| Crystal | Space group | System | Theory | Longest Ag–X distance (X = first-shell neighbor) [Å] | ⟨ε⊥⟩ [%] |
|---|---|---|---|---|---|
| Ag4 Mg1 Ti1 | Cmmm | uniaxial strain ε = -0.75% along [100] | DFT (r2SCAN) | 2.997 | 0.167 |